Calculated properties

Task: estimate the GGA-PBEsol result for LaNi2Rh5B2 (space group Cmmm) (remark: the magnetic order is undecided).
Answer: magnetic moment 0.00 μB per formula unit

Q: What does r²SCAN give for Fe4Ni (space group R-3m)?
A: The total spin moment is 12.11 μB per formula unit.

Task: estimate the optB86b-vdW result for copper thorium chloride (CuThCl) (space group P-3m1, trigonal).
Answer: net magnetic moment 0.00 μB per formula unit

Q: What does r²SCAN give for potassium cadmium aluminum telluride (KCd<sub>2</sub>AlTe<sub>4</sub>) (space group Pmn2<sub>1</sub>, orthorhombic)?
A: The magnetic moment is 0.00 μB/formula unit.

Q: What does GGA-PBEsol give for terbium telluride (TbTe<sub>2</sub>) (space group P4/nmm, tetragonal) (remark: another spin order may be lower)?
A: The net magnetic moment is 5.83 μB per formula unit.

Task: estimate the r²SCAN result for hafnium mercury boride (Hf<sub>2</sub>Hg<sub>2</sub>B<sub>3</sub>) (space group P-3m1, trigonal).
Answer: M<sub>tot</sub> 0.00 μB per formula unit

Q: What does r²SCAN+rVV10 give for rubidium copper antimonide (RbCu<sub>2</sub>Sb<sub>2</sub>) (space group I4/mmm, tetragonal)?
A: The magnetic moment is 0.00 μB per formula unit.

Q: What does r²SCAN give for TlBH4 (space group P42/nmc)?
A: The net moment is 0.00 μB/formula unit.

Q: What does r²SCAN give for strontium zinc rhodium oxide (Sr<sub>2</sub>ZnRhO<sub>6</sub>) (space group I4/m, tetragonal)?
A: The net moment per formula unit is 0.00 μB.

Q: What does r²SCAN+D3 give for BFeO<sub>4</sub>Pb (space group Pnma, orthorhombic) (remark: in its own antiferromagnetic order)?
A: The net moment is 0.00 μB/formula unit.

Task: estimate the r²SCAN result for VO2F (space group P21/c).
Answer: net magnetic moment 0.00 μB/formula unit

Task: estimate the r²SCAN+rVV10 result for KSrBiBr2 (space group P4/nmm).
Answer: net magnetic moment 0.00 μB/formula unit

Task: estimate the r²SCAN+rVV10 result for barium magnesium silicide (BaMgSi) (space group Pnma, orthorhombic).
Answer: net magnetic moment 0.00 μB per formula unit

Task: estimate the GGA-PBEsol result for Fe4NiAl5 (space group P4/mmm) (remark: another spin order may be lower).
Answer: M<sub>tot</sub> 2.17 μB per formula unit

Q: What does r²SCAN give for Co<sub>2</sub>GeSi<sub>2</sub>V (space group P4/mmm, tetragonal) (remark: another spin order may be lower)?
A: The total spin moment per formula unit is 0.64 μB.

Task: estimate the r²SCAN result for lithium rhodium oxide (Li<sub>8</sub>Rh<sub>4</sub>O<sub>11</sub>) (space group P1, triclinic).
Answer: total magnetic moment per formula unit 4.00 μB

Q: What does r²SCAN give for CuSbS<sub>2</sub> (copper antimony disulfide) (space group Pnma, orthorhombic)?
A: The total magnetic moment is 0.00 μB/formula unit.

Task: estimate the revPBE result for Co<sub>2</sub>NiCu<sub>2</sub> intermetallic (space group R3m, rhombohedral) (remark: another spin order may be lower).
Answer: total spin moment 3.62 μB/formula unit

Q: What does r²SCAN+rVV10 give for Pb2AuI7 (space group P-1)?
A: The net moment is 0.00 μB/formula unit.

Task: estimate the r²SCAN result for barium bismuth aluminum telluride (Ba<sub>2</sub>BiAlTe<sub>5</sub>) (space group Pnma, orthorhombic).
Answer: magnetic moment 0.00 μB/formula unit

Q: What does r²SCAN give for Al<sub>4</sub>Ge<sub>3</sub>O<sub>12</sub> (space group C2/m, monoclinic)?
A: The total magnetic moment is 0.00 μB per formula unit.

Task: estimate the r²SCAN+U result for zinc iron oxide (ZnFe<sub>5</sub>O<sub>8</sub>) (space group I-4m2, tetragonal).
Answer: total magnetic moment 16.00 μB per formula unit

Q: What does r²SCAN give for tungsten molybdenum carbide (W<sub>3</sub>MoC<sub>4</sub>) (space group P-6m2, hexagonal)?
A: The magnetic moment is 0.00 μB/formula unit.

Q: What does r²SCAN+D4 give for lithium cadmium oxide (Li<sub>2</sub>CdO<sub>2</sub>) (space group P-4m2, tetragonal)?
A: The total magnetic moment per formula unit is 0.00 μB.

Q: What does GGA-PBE give for rhombohedral nickel selenide?
A: The total spin moment is 0.00 μB per formula unit.

Q: What does r²SCAN give for Ba3MgSb2O9 (space group P63/mmc)?
A: The total spin moment is 0.00 μB per formula unit.

Q: What does r²SCAN give for MgPdPtCu (space group P4/nmm)?
A: The total magnetic moment per formula unit is 0.00 μB.

Q: What does GGA-PBEsol give for MnPSe<sub>3</sub> (manganese phosphorus triselenide) (space group R-3, rhombohedral) (remark: in its own antiferromagnetic order)?
A: The total magnetic moment per formula unit is 0.00 μB.

Task: estimate the HSE result for CrO<sub>6</sub>SbTi (space group P4<sub>2</sub>nm, tetragonal).
Answer: total spin moment per formula unit 0.00 μB

Task: estimate the r²SCAN+rVV10 result for NiS<sub>6</sub>Sb<sub>2</sub>Sn (space group P-1, triclinic).
Answer: net magnetic moment 0.00 μB per formula unit

Task: estimate the r²SCAN+rVV10 result for magnesium tin arsenide (Mg<sub>3</sub>Sn<sub>6</sub>As<sub>8</sub>) (space group P4<sub>3</sub>32, cubic).
Answer: total spin moment 0.00 μB/formula unit

Q: What does r²SCAN+U give for bismuth iron oxide (Bi<sub>2</sub>FeO<sub>5</sub>) (space group P42<sub>1</sub>2, tetragonal)?
A: The magnetic moment is 3.00 μB per formula unit.